Computed values

Cu6ZrSc (P4/mmm, #123) / DFT (PBEsol) / E_form: 0.05 eV/atom
GeAt4O12 (P-1, #2), point defect Ni_{At}, site 2i at 0.01 0.72 0.33 / r2SCAN with HSE06 band edges / (+/0) defect level above the top of the valence band: 0.80 eV / (+/0) defect level below the bottom of the conduction band: 2.50 eV / (0/2-) defect level above the top of the valence band: 1.45 eV / (0/2-) defect level below the bottom of the conduction band: 1.85 eV / (2-/3-) defect level above the top of the valence band: 1.93 eV / (2-/3-) defect level below the bottom of the conduction band: 1.38 eV
Mg6FeGa2 (P-62m) / DFT (r2SCAN) / Fe 3d projected DOS at the Fermi level (states/eV per Fe atom): 0.87 / Ga 4s projected DOS at the Fermi level (states/eV per Ga atom): 0.046 / Ga 4p projected DOS at the Fermi level (states/eV per Ga atom): 0.57
Fe8V4Tb (I4/mmm, #139) / r2SCAN+DMFT at 600 K with a fixed double counting, paramagnetic, with an assumed rate for phonons / DMFT resistivity at 600 K: 94 micro-ohm cm / Seebeck coefficient S of the paramagnetic phase at T = 600 K from DMFT: -1 μV K⁻¹
MnMgBaS3 (Cmcm, #63) / DFT (r2SCAN) / vib. free energy (50 K): 34 meV/atom / vib. free energy (100 K): 30 meV/atom / vib. free energy (200 K): 12 meV/atom / vib. free energy (298 K): -17 meV/atom / vib. free energy (600 K): -147 meV/atom / vib. free energy (1000 K): -379 meV/atom
C20H18CoN6O10 (P-1, #2) / r2SCAN+rVV10 / μ0M: 0.068 T
Sb3O4F (P21/c) / DFT (r2SCAN) / first moment of the normalized antimony partial phonon density of states: 159 cm-1 / first moment of the normalized oxygen partial phonon density of states: 419 cm-1 / first moment of the normalized fluorine partial phonon density of states: 230 cm-1
Li2ScMnSe4 (P2/m) / DFT (PBEsol) / magnetic moment: 0.50 Bohr magnetons per atom
Zr2As2TeSe (Imm2, #44) / DFT (r2SCAN) / G: 63.4 GPa / Young's modulus: 155 GPa / Poisson's ratio σ: 0.22 / calculated density: 6.82 g/cm³ / K: 91.9 GPa / universal anisotropy factor AU: 0.36
Cd2Mg2TeSe3 (C2, #5), point defect F_{Se}, site 4c at 0.25 0.24 0.26, in the growth that favours it most / r2SCAN+rVV10 with HSE06 band edges / midgap formation energy: 1.11 eV
V5La2Sb3 (R-3m, #166) / r2SCAN+rVV10 / calculated density: 6.70 g/cm³ / energy above the convex hull of competing phases: 56 meV/atom / cohesive energy Ec: 4.82 eV/atom / DOS at the Fermi level: 0.39 per eV per atom
TcTlNaF6 (P-31c, #163) / DFT (r2SCAN) / magnitude of the Tc spin magnetic moment with spin-orbit coupling: 1.73 μB
VO2Te (C2/m, #12) / r2SCAN+U+rVV10 / spin polarization P of the electric current: 1 %
TcK2O4 (C2/m, #12) / DFT (r2SCAN) / energy above hull (E_hull): 0.0 meV/atom / cohesive energy Ec: 4.61 eV/atom / calculated density: 3.17 g/cm³
Ag3Rb3Sb2 (R-3m, #166) / DFT (r2SCAN) / relative permittivity εr (electronic contribution, averaged over directions): 6.896 / isotropically averaged refractive index n(λ → ∞): 2.626
Ca6Ge2O (Fm-3m, #225) / r2SCAN with spin–orbit coupling (remark: The undoped crystal's own electrons and holes change the coefficient by 10 μV/K or more up to 10¹⁹ per cm³ at 600 K and up to 10²⁰ at 900 K, and the second set's often at heavier doping and lower temperature too. Those values, of which some even have their sign reversed, hang on the gap, and on giving electrons and holes the same relaxation time. r2SCAN usually makes a gap too narrow. HSE06 gives these bands a gap of 0.79 eV) / Seebeck coefficient α at 300 K without doping: -717 μV K⁻¹ / Seebeck coefficient α at 600 K without doping: -377 μV K⁻¹ / Seebeck coefficient α at 900 K without doping: -264 μV K⁻¹
ZnNi2Hf (P6_3/mmc, #194) / DFT (r2SCAN) / bandwidth of hyperbolic dispersion: 0.00 eV / mean interband ε″ (800–2500 nm): 35
CdAgLiGeSe3Te (P1, #1) / hybrid DFT (HSE06) / mixing energy relative to Li2CdGeSe3Te and Ag2CdGeSe3Te in the Cm structure: -1.634 meV/atom
YUO4 (I41/amd), Pa substituting for U, 1 in 4 / hybrid DFT (HSE06) / net spin magnetization integrated over the cell: 3 μB / maximum local spin moment: 0.876 μB
glassy Te33.33O66.67, point defect Ge_{Te}, mean over sites / hybrid DFT (HSE06) (remark: this method failed its lab check; a learned potential made the glass; the carrier often lies away from the defect) / (+/0) defect level above the top of the valence band: 0.64 eV / (+/0) defect level below the bottom of the conduction band: 3.28 eV / (0/-) defect level above the top of the valence band: 2.95 eV / (0/-) defect level below the bottom of the conduction band: 0.97 eV / (-/2-) defect level above the top of the valence band: 1.78 eV / (-/2-) defect level below the bottom of the conduction band: 2.14 eV
BaCaMo2N2 (P-4m2) / HISS / density of states N(E) averaged over approximately EF ± 0.2 eV: 0.304 states/eV per atom
Hf2Y2O5Se2 (I4/mmm, #139), point defect Nb_{Hf} / r2SCAN with HSE06 band edges (remark: further charges may be stable) / N_unpaired (q = +1): 0.00 / N_unpaired (q = 0): 1 / N_unpaired (q = -1): 2
NaBi2SbO6 (R3) / r2SCAN shifted to the HSE06 gap with spin–orbit coupling / zero-frequency electronic refractive index: 2.24 / ε_inf: 5.01 / n at 589 nm: 2.34 / long-wavelength refractive-index anisotropy: 0.062 / Δn(589 nm): 0.082 / Vd: 15
YSi3N5 (P2_12_12_1, #19), point defect N_{i}, in the growth that favours it most / r2SCAN with HSE06 band edges / midgap formation energy: 4.40 eV